Task: estimate the r2SCAN meta-GGA result for Mn2Ir [I4/mmm, #139].
Answer: magnetization μ_0M (r2SCAN) 0.00 T